Calculated properties

HSE06 hybrid DFT run on tetragonal AsGe2La4 [I-42d], Al_Ge defect, substitution level 1/8 finished: substitutional energy = 1.6 eV
DFT (PBEsol) run on tetragonal CuMg4Pd5 [P4/mmm], Ag_Pd defect (next to 4 Cu, 4 Mg and 6 Pd), substitution level 1/20 finished: substitutional energy = 0.7 eV
r²SCAN+SOC run on trigonal MoTa3Zn8 [P3m1], Ga_Zn defect (site 1 of 4), substitution level 1/24 (remark: doubtful: it includes the strain energy of another functional's geometry) finished: substitutional energy = -0.4 eV
r2SCAN meta-GGA run on cubic BiRhS [P2_13], Te_Bi defect, substitution level 1/8 finished: substitutional energy = 0.2 eV
PET-MAD-S 1.6 (machine-learned potential) run on hexagonal CoIn2Ti6 [P-62m], Pb_In defect, substitution level 1/6 finished: substitutional energy = 0.2 eV
HSE06 hybrid DFT run on TiRhAs [P31m], W substituting for Ti, 1 in 9 finished: substitutional energy = 2.5 eV
HSE06 hybrid DFT run on Cu2ZnGeTe4 [I-42m], Re substituting for Ge, 1 in 5 (remark: doubtful: it includes the strain energy of another functional's geometry) finished: substitutional energy = 2.7 eV
MACE-MPA-0 (machine-learned potential) run on tetragonal Hf5RuZn4 [P4/mmm], Zr_Hf defect (site 1 of 3), substitution level 1/20 finished: substitutional energy = -0.2 eV
r2SCAN meta-GGA run on Ag3Al [C2/c], Pd substituting for Ag (next to 8 Ag and 4 Al), 1 in 24 finished: substitutional energy = -1.0 eV
PET-OMat-S (machine-learned potential) run on tetragonal Ag3Au2 [I4/mmm], Pt_Ag defect (next to 4 Ag and 8 Au), substitution level 1/15 finished: substitutional energy = 0.2 eV
PET-OMat-S (machine-learned potential) run on 4H-SnS2 [P63mc], Er substituting for Sn, 1 in 8 (remark: doubtful: it includes the strain energy of another functional's geometry) finished: substitutional energy = -2.5 eV
r2SCAN meta-GGA run on orthorhombic CFLaN2 [Cmcm], Ti_La defect, substitution level 1/6 finished: substitutional energy = 4.4 eV
DFT (PBEsol) run on monoclinic AsGa6P4Sb [Pm], S_As defect, substitution level 1/4 (remark: doubtful) finished: substitutional energy = 0.1 eV
r2SCAN meta-GGA run on rhombohedral C4MoTi2V [R3m], Hf_Ti defect (site 1 of 2), substitution level 1/8 (remark: doubtful: the cells may differ in a second way, such as a distortion that only some of them made, so their differences needn't come from the stated change) finished: substitutional energy = 0.2 eV
r2SCAN meta-GGA run on rhombohedral KP3Zn4 [R-3m], Se_P defect (6-fold site), substitution level 1/12 finished: substitutional energy = 0.0 eV
DFT (PBEsol) run on tetragonal CaNRh [P4_2/mmc], Al_Rh defect, substitution level 1/8 finished: substitutional energy = -0.5 eV
DFT (PBEsol) run on CsMo3S3 [P63/m], Sb substituting for Mo, 1 in 12 finished: substitutional energy = 3.6 eV
SCAN+rVV10 run on trirutile MgO6Ta2, Sb_Ta defect, substitution level 1/8 (remark: doubtful: it includes the strain energy of another functional's geometry) finished: substitutional energy = 5.2 eV
SCAN+rVV10 run on orthorhombic Ga3La2Pd4Si [C222], Hg_Ga defect (4-fold site), substitution level 1/9 (remark: doubtful: it includes the strain energy of another functional's geometry) finished: substitutional energy = 1.2 eV
r²SCAN+D3(BJ)-ATM run on TiPt4Se10 [P-3m1], Al substituting for Pt (site 1 of 2), 1 in 12 (remark: doubtful: it includes the strain energy of another functional's geometry) finished: substitutional energy = -1.1 eV
DFT-LDA run on tetragonal Ba2N2Ru [I4/mmm], La_Ba defect, substitution level 1/10 (remark: doubtful: it includes the strain energy of another functional's geometry) finished: substitutional energy = -0.9 eV
DFT (PBEsol) run on rhombohedral Ga4IrRu2Sr [R-3m], Ni_Ir defect, substitution level 1/4 finished: substitutional energy = -0.1 eV
GAM run on tetragonal GaMn2Ta [P4/mmm], Ti_Ta defect, substitution level 1/8 (remark: doubtful: it includes the strain energy of another functional's geometry) finished: substitutional energy = -0.7 eV
DFT (PBEsol) run on trigonal HgPSb [P3m1], Ge_Sb defect, substitution level 1/9 finished: substitutional energy = -0.1 eV
HSE06+D3(BJ) run on 3R-NbSe2, S_Se defect (site 1 of 2), substitution level 1/32 (remark: doubtful: the cells may differ in a second way, such as a distortion that only some of them made, so their differences needn't come from the stated change) finished: substitutional energy = -0.9 eV
SevenNet-l3i5 (machine-learned potential) run on monoclinic Ga4O7Sr [C2/c], Hg_Ga defect (site 1 of 2), substitution level 1/8 finished: substitutional energy = 5.4 eV
PET-OMat-S (machine-learned potential) run on RbMo3S3 [P63/m], Cs substituting for Rb, 1 in 4 finished: substitutional energy = -0.1 eV
DFT (PBEsol) run on monoclinic AlAs6Ga2In3 [Pm], Pb_Al defect, substitution level 1/4 (remark: doubtful) finished: substitutional energy = 1.5 eV
PET-OMat-S (machine-learned potential) run on LuCo3B2 [P6/mmm], Y substituting for Lu, 1 in 6 finished: substitutional energy = 0.3 eV
r2SCAN meta-GGA run on trigonal Al2In3N8Sc3 [P3m1], Co_Al defect (site 2 of 2), substitution level 1/4 (remark: doubtful: the run may have ended in a false, metastable or unconverged electronic or spin state) finished: substitutional energy = 4.5 eV
SevenNet-l3i5 (machine-learned potential) run on HfTi4N4 [I4/m], Bi substituting for Ti, 1 in 16 finished: substitutional energy = 6.5 eV
DFT (PBEsol) run on hexagonal In3Mg3Rh [P6_3/mmc], Ga_In defect, substitution level 1/12 finished: substitutional energy = 0.1 eV